Computed values

r2SCAN+rVV10 run on HgReO₃ (P1̄) finished: magnetic moment = 0.11 μB/formula unit
r2SCANh run on ZnTiMoO₆ (Pbcn) finished: total spin moment = 0.00 μB per formula unit
r2SCAN run on NaFe₂CrS₄ (P3m1) finished: net magnetic moment = 0.00 μB per formula unit
PBE run on PbF₂ (Fm3̄m) finished: magnetic moment = 0.00 μB per formula unit
r2SCAN run on NbVCr (Imma) finished: magnetic moment = 0.00 μB per formula unit
r2SCAN+rVV10 run on NiBBi (Pnma) finished: net moment = 0.00 μB/formula unit
r2SCAN run on Bi₃GaO₆ (Cmc2₁) finished: total spin moment = 0.00 μB per formula unit
r2SCAN+U run on CaLaV₂O₆ (P1̄) finished: magnetic moment = 0.00 μB/formula unit